GAM run on HgMg₃S₄ (space group R3m) finished: unit-cell volume (hexagonal axes) = 578.6 Å³, number of formula units Z = 3, volume per atom = 24.11 Å³
PBEsol run on LiCa₂PSe (space group P4/mmm) finished: unit cell volume = 127.4 Å³, number of atoms in the cell = 5